First-principles data

formula, space group, functional, isochoric heat capacity (50 K) [J/(mol K)], isochoric heat capacity (100 K) [J/(mol K)], isochoric heat capacity (200 K) [J/(mol K)], isochoric heat capacity (298 K) [J/(mol K)], isochoric heat capacity (600 K) [J/(mol K)], isochoric heat capacity (1000 K) [J/(mol K)], lab value
InAlN2, I-42d, r2SCAN meta-GGA, 9.2, 24.0, 50.4, 68.8, 89.6, 96.0, -
Ca₂LaTaN₄, #31, r2SCAN meta-GGA, 30.4, 72.8, 128.8, 157.6, 186.4, 194.4, -
GdFeO₃, #62, r2SCAN+U, 15.5, 41.5, 81.0, 100.0, 117.5, 122.0, -
Y₅Co₂O₁₂, #1, r2SCAN+U, 34, 125, 281, 363, 441, 462, -
Th(NO₃)₂(OH)₂·2H₂O, #15, r2SCAN+rVV10, 53, 125, 207, 264, 353, 401, -
SrMgO₂, #62, r2SCAN meta-GGA, 11.2, 34.0, 66.0, 80.8, 94.0, 97.6, -
Ti₃O₅, #12, r2SCAN+U, 11.2, 48.0, 114.4, 149.6, 184.0, 193.6, heat capacity 154.8 J/(mol K) (298 K)
Heusler Co₂MnSb, #225, r2SCAN meta-GGA, 17.2, 55.2, 84.4, 92.4, 98.0, 99.2, -
SrTa₂O₆, #123, r2SCAN meta-GGA, 32.4, 84.6, 146.7, 176.4, 208.8, 218.7, -
NdPd₂Si₂, #139, r2SCAN meta-GGA, 36.5, 74.5, 105.5, 115.0, 122.0, 124.0, -
CaIrO₃, #62, r2SCAN meta-GGA, 13.5, 40.0, 78.5, 98.0, 117.0, 121.5, -
Na2Cd3Br8, C2/m, r2SCAN+rVV10, 168, 263, 307, 316, 322, 324, -